Simulation summary

* Hf2PdSi2 (space group C2/m, monoclinic), Al-on-Si substitution (next to 5 Hf, 3 Pd and 1 Si), on 1 of 12 sublattice sites: DFT-HSE06 density of electronic states g(E) within roughly 0.4 eV on either side of the Fermi level 0.313 states/eV per atom